formula & symmetry & method & result \\
\hline
wurtzite-stannite CdGeLi2S4 & - & DFT-r2SCAN & depth of the self-trapped hole's level 0.81 eV; hole self-trapping energy 0.21 eV \\
GeHfO4 & I41/a & DFT-r2SCAN & depth of the self-trapped hole's level 1.56 eV; hole self-trapping energy 0.501 eV \\
GeO8Zr3 & I-42m & DFT-r2SCAN & depth of the self-trapped hole's level 1.36 eV; hole self-trapping energy 0.42 eV; depth of the level of a hole self-trapped on O 1.36 eV \\
DyHO & R-3m & DFT-r2SCAN & depth of the self-trapped hole's level 1.57 eV; hole self-trapping energy 0.418 eV \\
HgO2Rb2 & I4/mmm & DFT-r2SCAN & depth of the self-trapped hole's level 0.90 eV; hole self-trapping energy 0.34 eV \\
BrNO2Rb2 & Pmc21 & DFT-r2SCAN & depth of the self-trapped hole's level 3.26 eV; hole self-trapping energy 1.51 eV \\